Computed values

Task: estimate the HSE06 + spin-orbit coupling result for p-type carriers in trigonal barium zincate (P3<sub>1</sub>21).
Answer: Seebeck coefficient at 600 K and a carrier concentration of 1e+18 cm⁻³ 814 uV/K, Seebeck coefficient at 600 K and a carrier concentration of 1e+19 cm⁻³ 616 uV/K, Seebeck coefficient at 600 K and a carrier concentration of 1e+20 cm⁻³ 419 uV/K and Seebeck coefficient at 600 K and a carrier concentration of 1e+21 cm⁻³ 228 uV/K

Q: What does r²SCAN+rVV10 give for LaIrC2 (P41)?
A: The formation energy is -0.42 eV atom⁻¹.